PET-MAD, harmonic (on a structure that the potential relaxed and DFT didn't) gives SrGa$_{2}$Sn$_{4}$ in Pm (element: Sr) an upper edge divided by lower edge of the lowest-frequency gap in the phonon spectrum computed with a machine-learning force field (1 without a gap) of 1.04, a ZPE (MLIP) of 22.1 meV/atom, a vibrational contribution to the entropy at T = 298 K (ML potential) of 300.3 J/(mol K), a constant-volume heat capacity C$_{V}$ at 298 K (MLIP, harmonic approximation) of 168.7 J/(mol K), an average vibrational frequency of Sr from a machine-learning potential of 74 1/cm and a √⟨u²⟩ per Cartesian direction for Sr at T = 298 K (machine-learned force field) of 0.147 Å.